Simulation summary

DFT (r2SCAN) run on NbBa₂F₈ (Cm, #8) finished: Pugh's ratio B/G = 1.97, longitudinal elastic wave velocity (vl) = 4.28 km s⁻¹, shear wave velocity = 2.36 km s⁻¹, Debye sound velocity vD = 2.63 km s⁻¹, Debye temperature = 314 K, theoretical minimum κL = 0.81 W/m-K
r²SCAN+rVV10 run on Mg(HSO₄)₂·H₂O (P2₁/c, #14) finished: number of electrons in occupied 1s states per H atom = 0.4, H 1s-band center vs. VBM (occupied states) = -7.16 eV, number of electrons in occupied 3p states per S atom = 1.3, S 3p-band center vs. VBM (occupied states) = -6.03 eV, number of electrons in occupied 2p states per O atom = 4.9, O 2p-band center vs. VBM (occupied states) = -2.93 eV
DFT (r2SCAN) run on MgScY (Cmcm, #63) finished: unscreened free-carrier plasma energy ħω_p = 2.69 eV, minimum Drude plasma frequency over polarization directions = 1.68 eV, energy of the lowest-lying plasmon = 11.65 eV, plasmonic quality factor −ε1/ε2 at 633 nm = 0.11, total solar absorptance of an opaque surface = 43 %, daylight transmittance of a 10 nm film = 25 %
r²SCAN with HSE06 band edges run on ErNaS₂ (R3̄m, #166), magnesium-on-sodium substitution (remark: further charges may be stable; 4f levels left out) finished: (0/+) level relative to the valence band maximum = 3.20 eV, (0/+) level's depth below the conduction band minimum = 0.05 eV
DFT (r2SCAN) run on Ru₂₄W₈Sc₁₅N₁₂ (P3̄, #147) finished: volume = 13 Å3/atom
DFT (r2SCAN) run on GdCo5P3 (Pnma) finished: magnetization M = 0.0 Bohr magnetons per atom
DFT-PBEsol run on Ag2SnGeBr6 (R3) finished: elastic tensor component C33 = 28.89 GPa, elastic tensor component C44 = 5.11 GPa, VRH Poisson's ratio = 0.406, polycrystalline longitudinal elastic wave velocity vl = 2.061 km s⁻¹
r²SCAN+U run on Fe₇Ba₂O₁₈ (P1̄, #2) finished: separation of the two highest valence bands in the VBM spin channel = 0.22 eV
r²SCAN+rVV10 run on V₂Se₉ (C2/c, #15) finished: mh* (29° from a*) = 2.7 m0, effective mass of holes at 29° to the c-axis = 10 m0, hole effective mass along [010] = 17 m0
r²SCAN+U run on IrNiKF₆ (Imma, #74) finished: modulus of the nickel nuclear quadrupole coupling e²Qq/h = 15.9 MHz, highest NQR transition frequency for Ni = 7.95 MHz
PET-OMat-S (machine-learned potential) run on Mo₂TiTa (Cmmm, #65) (remark: without LO-TO splitting) finished: ω_max(Γ) = 220 1/cm
r²SCAN and r²SCAN+rVV10 run on MoZnTeO₆ (P2₁2₁2, #18) (remark: signs depend on the cell's orientation) finished: electronic contribution to the Pockels coefficient r52 = -1.34 pm/V, electronic contribution to the Pockels coefficient r41 = -1.29 pm/V, electronic contribution to the Pockels coefficient r63 = -1.03 pm/V